DFT (r2SCAN) gives La2Sc3P4As (Imm2) a lattice constant a of 3.999 Å, a lattice parameter b of 5.736 Å, a lattice parameter c of 20.00 Å, a D_calc of 4.427 g/cc, an avg. NN distance rNN of 2.780 Å and a smallest first-neighbour distance of arsenic of 2.719 Å.